Computed values

r2SCAN+U predicts that MnK$_4$O$_4$ (P$\bar{1}$, #2) has a 300 K effective density of valence-band states N$_V$ of 6.3e+20 per cm³, an energy offset ΔE to the next same-spin valence band of 0.01 eV and an energy distance to the opposite-spin VBM of 1.59 eV.
r2SCAN+U gives YMnGaO5 (Pbam) a 300 K effective density of valence-band states N$_V$ of 3.1e+20 per cm³, an energy offset ΔE to the next same-spin valence band of 0.00 eV and an energy distance to the opposite-spin VBM of 0.06 eV.
r2SCAN+U predicts that V$_2$Y$_2$O$_7$ (P$\bar{1}$, #2) has a 300 K effective density of valence-band states N$_V$ of 4e+20 per cm³, an energy offset ΔE to the next same-spin valence band of 0.00 eV and an energy distance to the opposite-spin VBM of 2.85 eV.
DFT-r2SCAN predicts that PuScCdO$_6$ (P$\bar{3}$1c, #163) has a 300 K effective density of valence-band states N$_V$ of 2.7e+20 per cm³, an energy offset ΔE to the next same-spin valence band of 0.00 eV and an energy distance to the opposite-spin VBM of 0.06 eV.
DFT-r2SCAN predicts that Cs$_2$EuC$_2$O$_6$ (R$\bar{3}$m, #166) has a 300 K effective density of valence-band states N$_V$ of 2.8e+21 per cm³ and an energy offset ΔE to the next same-spin valence band of 0.00 eV.
r2SCAN+U gives CuMn$_2$P$_2$O$_8$ (P$\bar{1}$, #2) a 300 K effective density of valence-band states N$_V$ of 1.2e+20 per cm³, an energy offset ΔE to the next same-spin valence band of 0.24 eV and an energy distance to the opposite-spin VBM of 0.93 eV.
r2SCAN+U predicts that MnPO$_4$F (P$\bar{1}$, #2) has a 300 K effective density of valence-band states N$_V$ of 2.1e+20 per cm³, an energy offset ΔE to the next same-spin valence band of 0.02 eV and an energy distance to the opposite-spin VBM of 0.07 eV.